Calculations on Pt7Ni2 [P-31m] (+2.4% biaxial strain in the (11-20) plane, other dimensions held) with r2SCAN yield a lowest optical phonon frequency at Γ (imaginary shown as negative) of 53.08 cm⁻¹.

Calculations on SrAlGaSe4 [Ama2] (on the lattice of BaAlGaSe4) with r2SCAN yield a lowest optical phonon frequency at Γ (imaginary shown as negative) of 34.11 cm⁻¹, an average high-frequency dielectric constant of 4.946 and a zero-frequency electronic refractive index (directional average) of 2.224.

Calculations on ZnSiAs2 [R3m] (at 6 GPa) with HSE06 yield a lowest optical phonon frequency at Γ (imaginary shown as negative) of 57.84 cm⁻¹.

Calculations on SrPdAl3 [I4mm] with HSE06 yield a lowest optical phonon frequency at Γ (imaginary shown as negative) of 105.3 cm⁻¹.

With PET-MAD-S 1.6 (machine-learned potential), we obtain for NbPd2 [Immm] a lowest optical phonon frequency at Γ (imaginary shown as negative) of 135.2 cm⁻¹.

With PBEsol, we obtain for SbGeSi6 [R3] a lowest optical phonon frequency at Γ (imaginary shown as negative) of 63.88 cm⁻¹, an e-ph resistivity at 300 K (I ∥ ab) of 79.99 μΩ·cm, a c-axis resistivity due to electron-phonon scattering at 300 K of 62.59 μΩ·cm, an electron-phonon mass enhancement parameter λ of 0.910 and an electron mean free path at 300 K of 3.274 nm.

With r2SCAN, we obtain for CsAg2ScP2O8 [P-3m1] (on the lattice of CsK2ScP2O8) a lowest optical phonon frequency at Γ (imaginary shown as negative) of -159.7 cm⁻¹.

With PBEsol, we obtain for InGaAl2P4 [P-42m] a lowest optical phonon frequency at Γ (imaginary shown as negative) of 76.31 cm⁻¹.

With PBEsol, we obtain for Mg2Hf2AsP3 [Pm] a lowest optical phonon frequency at Γ (imaginary shown as negative) of 57.17 cm⁻¹.

Calculations on ZrRu7 [Fm-3m] with GFN1-xTB (tight binding) yield a lowest optical phonon frequency at Γ (imaginary shown as negative) of -128.4 cm⁻¹.

Calculations on Ir7Ga [Fm-3m] with r2SCAN yield a lowest optical phonon frequency at Γ (imaginary shown as negative) of 78.25 cm⁻¹.

Calculations on niobium dioxyfluoride [Imma] with PBEsol yield a lowest optical phonon frequency at Γ (imaginary shown as negative) of -125.8 cm⁻¹, an average high-frequency dielectric constant of 5.150 and a zero-frequency electronic refractive index (directional average) of 2.269.

With PBEsol, we obtain for NbRu2Pt [P4/mmm] (+3.38% shear strain between [100] and [001]) a lowest optical phonon frequency at Γ (imaginary shown as negative) of 126.2 cm⁻¹.

Calculations on PtAsS [Pmn2_1] with SevenNet-l3i5 (machine-learned potential) yield a lowest optical phonon frequency at Γ (imaginary shown as negative) of 65.30 cm⁻¹.

With HSE12+SOC, we obtain for CaF2-type nickel disilicide a lowest optical phonon frequency at Γ (imaginary shown as negative) of 319.8 cm⁻¹.

Calculations on Bi2Sb2S3Te3 [R-3m] with PET-MAD-S 1.6+D3(BJ) (machine-learned potential) yield a lowest optical phonon frequency at Γ (imaginary shown as negative) of 17.89 cm⁻¹.

With r²SCAN+D3(BJ)-ATM, we obtain for Rb3KI4 [Cmmm] (-2% biaxial strain in the (001) plane) a lowest optical phonon frequency at Γ (imaginary shown as negative) of 21.06 cm⁻¹, an average high-frequency dielectric constant of 2.735 and a zero-frequency electronic refractive index (directional average) of 1.654.

Calculations on TaMnIr2 [I-4m2] with PET-OMat-S (machine-learned potential) (remark: not the ground state) yield a lowest optical phonon frequency at Γ (imaginary shown as negative) of 103.5 cm⁻¹.

With PBEsol, we obtain for ZrTiNb2Si2 [P4mm] a lowest optical phonon frequency at Γ (imaginary shown as negative) of 136.6 cm⁻¹.

Calculations on NiZrF6 [Fm-3m] with r2SCAN yield a lowest optical phonon frequency at Γ (imaginary shown as negative) of -32.18 cm⁻¹.

Calculations on CeSnO4 [P4/mmm] with HSE06 yield a lowest optical phonon frequency at Γ (imaginary shown as negative) of -257.4 cm⁻¹.

With GFN1-xTB (tight binding), we obtain for beta-silicon nitride [P6_3/m] (+2.25% shear strain between [0001] and [11-20]) a lowest optical phonon frequency at Γ (imaginary shown as negative) of 146.2 cm⁻¹.

Calculations on TiPt4Al [Cmmm] with PBEsol yield a lowest optical phonon frequency at Γ (imaginary shown as negative) of 65.80 cm⁻¹.

Calculations on Zr2PbGeS6Se2 [Cm] with r²SCAN+D3(BJ) yield a lowest optical phonon frequency at Γ (imaginary shown as negative) of 31.05 cm⁻¹.